First-principles data

a dielectric-dependent hybrid + spin-orbit coupling predicts that the AgNbO₃/PbSnO₃ interface, pseudomorphic on KTa₀.₅Nb₀.₅O₃(001) (remark: this method failed a lab check: barrier for electrons) has a conduction-band edge of the second layer above that of the first layer of 0.619 eV.
r2SCAN+rVV10 with HSE06 band edges gives MoSeS/Bi₂Te₃ bilayer (remark: this method failed a lab check: barrier for holes) a valence-band edge of the bottom layer above that of the top layer of 0.611 eV.
r²SCAN predicts that the Ba-Au-Sn compound Ba₂Au₅Sn₃ (Ibam) has a (ρλ)_max (worst transport axis) of 35.4 ×10⁻¹⁶ Ω m².
HSE06 gives CdSnAsSb (R3m) (+1.5% axial strain in the [0001] direction) a density of electronic states g(E) within roughly 0.2 eV on either side of the Fermi level of 0.017 states/eV per atom, a total energy per atom referenced to zero strain of 1.418 meV atom⁻¹ and an applied uniaxial stress (σ > 0 for tension) of 0.944 GPa.